First-principles data

crystal & space group & system & method & remark & result \\
\hline
ThTeO5 & C2/c & - & DFT (r2SCAN) & - & convex hull distance ΔE_hull 0.0 meV/atom; atomization energy per atom 5.57 eV per atom; theoretical density 7.03 g/cc; spin-orbit-corrected formation energy per atom -2.359 eV per atom \\
TaNbRhAu & P4mm & - & DFT (r2SCAN) & - & position of the reflectivity dip 740 nm; R at the reflectance dip 52 % \\
β-SnS & - & F-for-S substitution & hybrid DFT (HSE06) & By its imaginary polar vibration the perfect crystal would distort at 0 K, and these numbers are for the undistorted form & (+/0) CTL above the VBM 0.56 eV; (+/0) CTL below the CBM 0.00 eV \\
garnet-type Mn3Fe2Ge3O12 & - & - & r2SCAN+U & - & average on-site plus induced spin moment μ_s per Mn 5 μB; average on-site plus induced spin moment μ_s per Fe 5 μB \\